formula & symmetry & case & method & result \\
\hline
SiCl2F3I & Cmce, orthorhombic & at 0.5 gigapascals & r²SCAN+D3(BJ) & d_max from Cl to its first coordination shell 2.517 Å; volumetric strain -3.864 % \\
HfCl4 & P2/c, monoclinic & -1% isotropic strain within the (001) plane & rev-vdW-DF2 & d_max from Cl to its first coordination shell 2.651 Å; lattice strain Δd/d0 of the (001) planes 0.496 % \\